First-principles data

1. BaCuCrS3 (space group P2_1/m): r2SCAN meta-GGA average electron effective mass 1.70 m0
2. CrGeS3 (space group R-3): r2SCAN+rVV10 average electron effective mass 1.80 m0
3. RbTl2UBr6 (space group R3): r2SCAN+U average electron effective mass 2.90 m0
4. Rb2SeBr4 (space group I4/mmm): BLYP average electron effective mass 0.90 m0
5. NbPo2H (space group R3m): GGA-PBEsol average electron effective mass 0.39 m0
6. KGaSiO4 (space group P31c): r2SCAN meta-GGA average electron effective mass 0.49 m0
7. InGa2NpCl6 (space group R3): r2SCAN+rVV10 average electron effective mass 28.00 m0
8. Rb3NaCu2P2 (space group Pm): r2SCAN+rVV10 average electron effective mass 0.45 m0
9. Al4NP2As (space group Pm): HSE06 hybrid DFT average electron effective mass 0.19 m0
10. K2UO2Se2 (space group C2/m): r2SCAN meta-GGA average electron effective mass 10.00 m0
11. FrFe(SO4)2 (space group P-3): r2SCAN+U average electron effective mass 8.80 m0
12. Sr3Al2O6 (space group I4/mmm), -2.4% isotropic strain within the (100) plane: LAK average electron effective mass 0.66 m0